{"formula": "film of Pm-3m ThRh3(100) on Fm-3m SrO(100)", "xc": "r2SCAN+rVV10", "shortest nearest-neighbour distance across the interface [Å]": 2.20, "interfacial dipole shift [eV]": 2.61}
{"formula": "R-3m CuAlO2(01-12) on Pm-3m CsBr(110)", "xc": "r2SCAN+rVV10 with HSE06 band edges", "ΔEv (CuAlO2 relative to CsBr) [eV]": 1.45, "ΔEc (CuAlO2 relative to CsBr) [eV]": -0.621}
{"formula": "YIrP2", "sg": "I-4m2, no. 119", "xc": "PET-OMat-S (machine-learned potential)", "lowest ω_opt(Γ) (< 0 if imaginary) [1/cm]": 98.10}
{"formula": "Ba4O3F", "sg": "Pm-3m, no. 221", "xc": "r2SCAN meta-GGA", "optical reflectivity R at 450 nm [%]": 4, "optical reflectivity R at 550 nm [%]": 0.0, "optical reflectivity R at 633 nm [%]": 20, "optical reflectivity R at 650 nm [%]": 28}
{"formula": "Sr11InSb9", "sg": "Iba2, no. 45", "case": "(101)-oriented surface, Sr-terminated, with half a layer of Sb and Sb beneath and, on the other side, terminated by half a layer of Sb, with Sr, In, Sb, Sb, Sr, Sr, SrSb, Sr, 2 Sr, SrSb, Sb, Sr, Sr, Sb, Sb, 2 Sb and Sr beneath", "xc": "r2SCAN+rVV10", "average surface energy [J m⁻²]": 0.84, "mean direction-averaged surface stress (tensile positive) [N/m]": 0.5}
{"formula": "P63/mmc Ta4AlC3(0001) contact to F-43m ZnS(100), lattice match 2", "xc": "r2SCAN+rVV10 with HSE06 band edges", "remark": "this method failed a lab check: a barrier's change between two metals on one substrate", "Schottky barrier Φn [eV]": 1.71, "Schottky barrier Φp [eV]": 1.70}
{"formula": "RbCoMoCl6", "sg": "C2, no. 5", "xc": "r2SCAN+U+rVV10", "E_above_hull [meV atom⁻¹]": 24, "D_calc [g/cm3]": 2.95}
{"formula": "RbGaVF6", "sg": "P312", "xc": "r2SCAN+U", "mean atomic volume [Å3/atom]": 16.7}
{"formula": "Rb2AgInCl6", "sg": "Fm-3m, no. 225", "case": "on the lattice of Rb2AgGaCl6", "xc": "DD-r2SCANH", "computed bandgap energy [eV]": 3.73}
{"formula": "NaCuIn2Te4", "sg": "I-4, no. 82", "xc": "r2SCAN+rVV10 shifted to the HSE06 gap", "refractive index extrapolated to infinite wavelength": 2.84, "electronic dielectric constant": 8.07, "index of refraction n for 589 nm light": 3.44, "long-wavelength birefringence": 0.041, "birefringence value (Δn) at λ = 589 nm": 0.134, "direct absorption onset at α = 1 μm⁻¹ [eV]": 1.37}
{"formula": "TlAg2VS4", "sg": "I-42m, no. 121", "xc": "HSE06 hybrid DFT", "computed bandgap energy [eV]": 0.82}
{"formula": "film of I4/mmm In(001) on I4/mcm TiSb2(101)", "xc": "r2SCAN+rVV10", "work of separation (WoS) [J m⁻²]": 1.26, "shortest nearest-neighbour distance across the interface [Å]": 2.88, "ΔΦ (In relative to TiSb2) [eV]": -0.202}